First-principles data

| compound | space group | theory | remark | result |
|---|---|---|---|---|
| TiNiGe | P63mc | r2SCAN | - | cell volume (6 atoms) 84.12 Å³; volume per atom 14.02 Å³ |
| perovskite CrScO3 | - | r2SCAN+U | - | unit cell volume 199.4 Å³; number of formula units Z 4 |
| PtVO4 | I41md | r2SCAN | - | cell volume V (24 atoms) 248.2 Å³ |
| Ti5S2 | C2/c | r2SCAN | - | cell volume 427.3 Å³; number of formula units Z 4 |
| cubic CoNbTaTi | F-43m, No. 216 | r2SCAN | - | unit cell volume 244.4 Å³; number of atoms in the cell 16 |
| RbNiMn2O6 | Cm | r2SCAN | - | volume of the conventional unit cell 283.2 Å³; number of atoms in the cell 20 |
| tetragonal TiBaO3 | - | MACE-MPA-0 (machine-learned potential) | - | unit cell volume 67.17 Å³; number of atoms in the cell 5 |
| monoclinic BiLaLi2Se4 | P2/m, No. 10 | PBEsol | - | unit cell volume 193.4 Å³; number of atoms in the cell 8 |
| NiAs-type IrSb | - | r2SCAN+rVV10 | - | unit-cell volume 77.60 Å³; number of atoms in the cell 4 |
| rhombohedral Hf3CaRb2O8 | R-3m, No. 166 | r2SCAN | - | volume of the conventional unit cell (hexagonal axes) 735.4 Å³; number of formula units Z 3; volume per atom 17.51 Å³ |
| tetragonal NbB2 | I4_1/amd, No. 141 | LAK | - | unit cell volume 112.6 Å³; number of formula units Z 4 |
| tetragonal Ta2Si | I4/mcm, No. 140 | PET-OMat-S (machine-learned potential) | - | volume of the unit cell (12 atoms) 194.3 Å³ |
| orthorhombic NbZr2 | Cmcm, No. 63 | PET-OMAD-S (machine-learned potential) | doubtful | unit-cell volume 245.4 Å³; number of formula units Z 4 |
| monoclinic Co2Fe8Si | C2/m, No. 12 | r2SCAN | - | unit cell volume 252.3 Å³; number of formula units Z 2 |
| orthorhombic TaAuTe3 | Cmcm, No. 63 | PBE | - | volume of the unit cell (20 atoms) 524.8 Å³; volume per atom 26.24 Å³ |
| rhombohedral Pb4Sb2S5Te2 | R-3m, No. 166 | r2SCAN+rVV10 | - | unit-cell volume (hexagonal axes) 1081 Å³; number of atoms in the cell 39 |